{"formula": "La₅Ni₂Ge", "sg": "I4/mcm, tetragonal", "xc": "r2SCAN", "elastic constant (C11) [GPa]": 72.7, "elastic constant (C12) [GPa]": 47.9, "elastic constant (C13) [GPa]": 37.8, "elastic constant (C33) [GPa]": 74.1, "elastic constant (C44) [GPa]": 8.7, "elastic constant (C66) [GPa]": 17.7}
{"formula": "Rb2CuCl3", "sg": "Pnma", "xc": "r²SCAN+rVV10", "elastic constant (C44) [GPa]": 11.5, "elastic constant (C55) [GPa]": 14.3, "elastic constant (C66) [GPa]": 9.6}
{"formula": "HfNb₂C₂", "sg": "Immm, orthorhombic", "xc": "r2SCAN", "elastic constant (C44) [GPa]": 84.1, "elastic constant (C55) [GPa]": 165, "elastic constant (C66) [GPa]": 131}
{"formula": "Sr₃Mg₇In₄", "sg": "C2/m, monoclinic", "xc": "r2SCAN", "elastic constant (C11) [GPa]": 71.9, "elastic constant (C12) [GPa]": 17.9, "elastic constant (C13) [GPa]": 14.8, "elastic constant (C22) [GPa]": 78.2, "elastic constant (C23) [GPa]": 25.7, "elastic constant (C33) [GPa]": 58.1}
{"formula": "YCu₃Rh₄O₁₂", "sg": "Im-3, cubic", "xc": "r2SCAN", "elastic constant (C11) [GPa]": 400, "elastic constant (C12) [GPa]": 158, "elastic constant (C44) [GPa]": 65.4}
{"formula": "La₆Ge₂PSe₃", "sg": "C2/m, monoclinic", "xc": "r²SCAN+rVV10", "elastic constant (C11) [GPa]": 151, "elastic constant (C12) [GPa]": 24.2, "elastic constant (C13) [GPa]": 27.9, "elastic constant (C22) [GPa]": 122, "elastic constant (C23) [GPa]": 62.1, "elastic constant (C33) [GPa]": 114}
{"formula": "MnSbF₄", "sg": "I4₁/amd, tetragonal", "xc": "r²SCAN+U", "remark": "elastically unstable", "elastic constant (C11) [GPa]": 176, "elastic constant (C12) [GPa]": 86.1, "elastic constant (C13) [GPa]": 36.4, "elastic constant (C33) [GPa]": 72.0, "elastic constant (C44) [GPa]": -14.7, "elastic constant (C66) [GPa]": 8.3}
{"formula": "LaTiTa3O11", "sg": "C2", "xc": "r2SCAN", "elastic constant (C44) [GPa]": 93.7, "elastic constant (C55) [GPa]": 91.4, "elastic constant (C66) [GPa]": 33.7, "elastic constant (C15) [GPa]": 7.5, "elastic constant (C25) [GPa]": 7.2, "elastic constant (C35) [GPa]": -3.6}